Calculated properties

Formula, Symmetry, Method, Result
WRh2Pd4, "C2/m, No. 12", DFT (r2SCAN), nearest neighbours (Rh–Pd) 2.67 Å; nearest neighbours (W–Rh) 2.68 Å; nearest neighbours (Pd–Pd) 2.71 Å
FePO4, "Cmcm, No. 63", r2SCAN+U, nearest neighbours (P–O) 1.52 Å; nearest neighbours (Fe–O) 1.92 Å
Rb3Sr2NpO6, "C2/m, No. 12", r2SCAN+U, nearest neighbours (Np–O) 2.18 Å; nearest neighbours (Sr–O) 2.54 Å; nearest neighbours (Rb–O) 2.85 Å
Fe2CoIr5, "I4/mmm, No. 139", DFT (r2SCAN), nearest neighbours (Co–Ir) 2.66 Å; nearest neighbours (Fe–Ir) 2.66 Å; nearest neighbours (Ir–Ir) 2.66 Å
Cs12NbIn6As9, "P-1, No. 2", r2SCAN+rVV10, nearest neighbours (Nb–As) 2.38 Å; nearest neighbours (In–As) 2.67 Å; nearest neighbours (Cs–As) 3.47 Å; nearest neighbours (Cs–In) 3.61 Å
GeNb3(PO4)6, R3, DFT (r2SCAN), nearest neighbours (P–O) 1.52 Å; nearest neighbours (Ge–O) 1.87 Å; nearest neighbours (Nb–O) 1.95 Å
C7H5IO, P212121, r2SCAN+rVV10, nearest neighbours (C–H) 1.08 Å; nearest neighbours (C–O) 1.22 Å; nearest neighbours (C–C) 1.38 Å; nearest neighbours (C–I) 2.11 Å
NiRu, "Pmmn, No. 59", DFT (r2SCAN), nearest neighbours (Ni–Ru) 2.49 Å
V2Pd8Ag, "C2/m, No. 12", DFT (r2SCAN), nearest neighbours (V–Pd) 2.65 Å; nearest neighbours (Pd–Ag) 2.75 Å
K2USe3, "C2/m, No. 12", r2SCAN+rVV10, nearest neighbours (U–Se) 2.86 Å; nearest neighbours (K–Se) 3.14 Å
YPtAl4, "Cmcm, No. 63", DFT (r2SCAN), nearest neighbours (Pt–Al) 2.43 Å; nearest neighbours (Al–Al) 2.68 Å; nearest neighbours (Y–Al) 2.93 Å
Sc2W2Si2C, "C2/m, No. 12", DFT (r2SCAN), nearest neighbours (W–C) 1.98 Å; nearest neighbours (Si–Si) 2.37 Å; nearest neighbours (Sc–C) 2.45 Å
NiCuZn2, Pmmn, DFT (r2SCAN), nearest neighbours (Cu–Zn) 2.50 Å; nearest neighbours (Ni–Zn) 2.53 Å
YbVO4, I41/amd, DFT (r2SCAN), nearest neighbours (V–O) 1.71 Å; nearest neighbours (Yb–O) 2.26 Å
PuRuF6, "P-1, No. 2", DFT (r2SCAN), nearest neighbours (Ru–F) 1.98 Å; nearest neighbours (Pu–F) 2.28 Å
LiTl2PbBr5, "Cmc21, No. 36", r2SCAN+rVV10, nearest neighbours (Li–Br) 2.46 Å; nearest neighbours (Pb–Br) 2.96 Å; nearest neighbours (Tl–Br) 3.22 Å